First-principles data

DFT-r2SCAN predicts that Sr₂NiAu (space group No. 38) has a nearest neighbours (Ni–Au) of 2.58 Å, a nearest neighbours (Sr–Ni) of 3.13 Å and a nearest neighbours (Sr–Au) of 3.19 Å. r²SCAN+rVV10 predicts that Na3ReCl7 (space group Cm) has an energy of formation of -1.54 eV/atom. r²SCAN+rVV10 gives CaSb₂F₈ (space group No. 12) a mean electron mass of 0.82 m_e. r²SCAN+rVV10 gives FrTaSiS₅ (space group No. 2) a field gradient Vzz (Si) of 2.30 ×10²¹ V/m² and a field gradient's asymmetry (Si) of 0.69. r²SCAN+U predicts that AgNiPd₂O₆ (space group No. 12) (at 600 K) has a median speed (heat carriers along the worst direction) of 1.6 km/s and a median lifetime (heat carriers along the worst direction) of 3.7 ps. DFT-r2SCAN gives Sr2MgZn3Sn4 (space group P-4m2) a unscreened plasma energy of free electrons of 4.48 eV, a least unscreened plasma energy over polarisations of 1.30 eV, a lowest plasmon of 12.05 eV, a sunlight absorbed by an opaque piece of 45 %, a daylight through a 10 nm film of 17 % and a width of hyperbolic range of 0.76 eV. DFT-r2SCAN gives Ca₅Ag₂Bi (space group No. 140) a volume of 30.5 Å³/atom. r²SCAN+rVV10 gives Na₂MnSe₂ (space group No. 72) an energy of formation of -1.17 eV/atom. DFT-r2SCAN predicts that NaSr₂IO₆ (space group No. 14) has a theoretical least direct gap of 3.68 eV and a theoretical band gap with spin-orbit coupling of 3.60 eV. r²SCAN + SOC predicts that Cu₂SiSeS₂ (space group No. 44) (remark: The undoped crystal's own electrons and holes change the coefficient by 10 μV/K or more up to 10¹⁹ per cm³ at 600 K and up to 10²⁰ at 900 K, and the second set's often at heavier doping and lower temperature too. Those values, of which some even have their sign reversed, hang on the gap, and on giving electrons and holes the same relaxation time. r2SCAN usually makes a gap too narrow. HSE06 gives these bands a gap of 1.26 eV) has a undoped conductivity over relaxation time (c, 300 K) of 9.5e-05 ×10¹⁸ per Ω m s, a undoped conductivity over relaxation time (c, 600 K) of 0.031 ×10¹⁸ per Ω m s and a undoped conductivity over relaxation time (c, 900 K) of 0.27 ×10¹⁸ per Ω m s. r²SCAN+rVV10 predicts that amorphous Ge₀.₅₄Si₀.₂₆Ti₀.₂O₂ (remark: a learned potential made the glass) has a density of 3.25 g/cm³. DFT-r2SCAN gives Co₈Sn (space group No. 148) a largest atomic moment of 2.02 μB, a magnetisation of 1.62 T, a size of the spin polarisation at Fermi level of 71 % and a lead of parallel spins over the best other order of 184 meV per magnetic atom.